DFT results

Within r2SCAN+U, at the ground state's structure, BaCdCl4 (I41/a) is found to have an estimated EC − E_5d(Ce³⁺) of 0.99 eV.